[r²SCANh] La14Ti12O45 (P312): calculated band gap = 4.1 eV
[HSE03] ordered Pd4Te0.5Se0.5 (#5): calculated band gap = 0.0 eV